Simulation summary

Formula & System & Functional & Remark & Result \\
\hline
a-Si–N–O (36.4 at.% Si, 18.2 at.% N and 45.5 at.% O) & Hf-for-Si substitution, mean over sites, Fermi level at the valence band's top, against hcp Hf and Si & r2SCAN & the same calculation in HSE06 failed its lab check in oxides; a learned potential made the glass & formation energy E^f[X^q] at q = +1 -0.60 eV; formation energy E^f[X^q] at q = 0 -0.89 eV; formation energy E^f[X^q] at q = -1 3.07 eV \\
a-In–O (40 at.% In and 60 at.% O) & O self-interstitial, mean over sites, Fermi level at the valence band's top, against O2 molecules & r2SCAN & the same calculation in HSE06 failed its lab check; a learned potential made the glass & formation energy E^f[X^q] at q = +1 0.39 eV; formation energy E^f[X^q] at q = 0 0.51 eV; formation energy E^f[X^q] at q = -1 2.06 eV; formation energy E^f[X^q] at q = -2 2.85 eV \\